First-principles data

Cd2OTe (space group I-42d) by SevenNet-l3i5 (machine-learned potential) → unit cell volume 395.5 Å³, number of atoms in the cell 16
C3Te2 (space group Cmce) by rev-vdW-DF2 → unit cell volume (20 atoms) 491.2 Å³
Hf5C4O (space group R-3m) by MACE-MPA-0 (machine-learned potential) → unit cell volume (hexagonal axes) 372.9 Å³, number of atoms in the cell 30
TlCmTe2 (space group R-3m) by r2SCAN+rVV10 → conventional cell volume (hexagonal axes, 12 atoms) 422.0 Å³, volume per atom 35.17 Å³
Sr2NiB6O12 (space group R-3) by PBE+U → unit cell volume (hexagonal axes) 693.6 Å³, number of formula units Z 3
ordered Hf0.5Zr0.5N (space group P4/mmm) by PBE → unit cell volume 47.67 Å³, number of atoms in the cell 4, volume per atom 11.92 Å³
Cd4Sn2SiGeO12 (space group R-3) by MACE-MPA-0 (machine-learned potential) → cell volume (hexagonal axes) 680.8 Å³, number of formula units Z 3
MnCo3 (space group R-3m) by PBEsol → cell volume (hexagonal axes) 130.6 Å³, number of atoms in the cell 12, volume per atom 10.88 Å³
GaAlAsSb (space group Pmc21) by SG4 → unit-cell volume 204.6 Å³, number of formula units Z 2
BeZnSe2 (space group I-42d) by SevenNet-l3i5 (machine-learned potential) → volume of the unit cell 326.7 Å³, number of atoms in the cell 16
Ru2Te3 (space group R-3) by r²SCAN → cell volume V (hexagonal axes) 682.6 Å³, number of atoms in the cell 30
LaAgSb (space group P-6m2) by PET-MAD-S 1.6 (machine-learned potential) → unit cell volume 81.47 Å³, number of formula units Z 1